Computed values

cubic K2CaPbI6 (space group Fm-3m, No. 225); DFT (PBEsol); conventional cell volume: 1869 Å³; number of atoms in the cell: 40
rhombohedral CsScSeTe (space group R3m, No. 160); DFT (PBEsol); volume of the conventional unit cell (hexagonal axes): 375.7 Å³; number of formula units Z: 3